Calculated properties

formula	space group	theory	remark	result
Al4FeCr3	P4/mmm, No. 123	PBEsol+SOC	not the ground state	total spin moment 8.82 μB/formula unit
BeFe3Si2	P-3m1, No. 164	PBEsol	-	total spin moment per formula unit 0.00 μB
CuAu-ordered AlGaAs2	-	HSE06	-	net magnetic moment per formula unit 0.00 μB
CsCoO2	Cc	r2SCAN	-	net magnetic moment 0.00 μB/formula unit